formula; symmetry; method; modulus of elasticity in shear [GPa]; Young's modulus (Y) [GPa]; Poisson ratio (ν); calculated density [g/cm^3]; inverse volume compressibility [GPa]; universal elastic anisotropy index
BaNi9P5; No. 194; DFT-r2SCAN; 77.7; 202; 0.30; 6.96; 170; 0.09